Simulation summary

Calculations on MnFe (Cmmm) with DFT (r2SCAN) (remark: doubtful: it relaxed to a cell whose proportions differ from the given one's by over 8%) yield a unit cell volume of 152.8 Å³ and a number of formula units Z of 6.
With DFT (r2SCAN), we obtain for alpha-Ti (P63/mmc) a unit cell volume (2 atoms) of 34.60 Å³.
Calculations on cubic Ca-Sn compound CaSn3 (#221) with DFT (r2SCAN) yield a unit cell volume (4 atoms) of 106.4 Å³ and a volume per atom of 26.61 Å³.
Calculations on cubic Hg-Ga compound HgGa7 (#225) with DFT-PBEsol yield a unit cell volume of 591.0 Å³ and a number of atoms in the cell of 32.